Q: What does DFT (PBEsol) give for FeCo6Ga3 (P2_1/m, #11)?
A: The unit-cell volume (20 atoms) is 224.4 Å³.

Q: What does DFT (r2SCAN) give for Mo6PtCu (Pm-3, #200)?
A: The unit cell volume (8 atoms) is 120.4 Å³ and the volume per atom is 15.06 Å³.

Task: estimate the DFT (r2SCAN) result for Ca4Ti4O11 (Pm, #6).
Answer: volume of the unit cell (Z = 1) 224.6 Å³ and volume per atom 11.82 Å³

Task: estimate the rev-vdW-DF2 result for VCl3 (R-3).
Answer: volume of the unit cell (hexagonal axes) 524.0 Å³, number of atoms in the cell 24 and volume per atom 21.83 Å³

Q: What does SevenNet-l3i5 (machine-learned potential) give for SiGe (P63/mmc)?
A: The unit cell volume is 72.90 Å³, the number of atoms in the cell is 4 and the volume per atom is 18.22 Å³.

Task: estimate the CHGNet 0.3.0 (machine-learned potential) result for GaSb3SeTe5 (Imm2, #44).
Answer: volume of the conventional unit cell (20 atoms) 621.2 Å³ and volume per atom 31.06 Å³

Q: What does WC give for β-PtO2?
A: The unit cell volume is 63.90 Å³ and the number of atoms in the cell is 6.

Task: estimate the DFT (r2SCAN) result for BaFe2O4 (Fmmm, #69).
Answer: unit cell volume 459.2 Å³ and number of atoms in the cell 28

Q: What does PET-OMat-S (machine-learned potential) give for Co7Ga (Fm-3m)?
A: The unit-cell volume is 358.4 Å³ and the number of formula units Z is 4.

Task: estimate the revPBE+D3(BJ) result for AlBNP (P-6m2).
Answer: unit cell volume (4 atoms) 52.83 Å³

Q: What does r2SCAN+D3(BJ) give for SiGeS2 (C2, #5)?
A: The volume of the unit cell is 197.6 Å³ and the number of formula units Z is 2.

Q: What does MACE-MPA-0 (machine-learned potential) give for Ru5Ga3 (Cmmm)?
A: The unit-cell volume is 225.7 Å³ and the number of atoms in the cell is 16.

Q: What does DFT (r2SCAN) give for ScPtP (P-6m2, #187)?
A: The unit cell volume is 50.88 Å³ and the number of formula units Z is 1.

Q: What does r2SCAN+rVV10 give for Y6MnBi2 (P-62m, #189)?
A: The unit-cell volume is 259.5 Å³, the number of atoms in the cell is 9 and the volume per atom is 28.83 Å³.

Task: estimate the DFT (r2SCAN) result for DyAl2Si2 (P-3m1, #164).
Answer: cell volume V (5 atoms) 99.35 Å³

Q: What does DFT (r2SCAN) give for RbCl3 (R-3m)?
A: The unit cell volume (hexagonal axes, 12 atoms) is 525.5 Å³.